Simulation summary

Calculations on Li₃Cu₂HP₄O₁₄ (P1̄, no. 2) with r2SCAN+U yield a formation energy relative to the convex hull of 31 meV per atom and a mass per unit volume of 3.08 g/cm3.
Calculations on Ba₅Ta₂O₉(O₂) (C2/c, no. 15) with r²SCAN yield a formation energy relative to the convex hull of 0.0 meV per atom, a cohesion energy of 6.23 eV atom⁻¹, a mass per unit volume of 6.95 g/cm3 and a ΔH_f (incl. SOC) of -3.047 eV atom⁻¹.